Simulation summary

cubic Zn7Rh in Fm-3m, no. 225 / PBEsol+DMFT / electronic specific heat coefficient Cel/T: 5.832 mJ/(mol K²)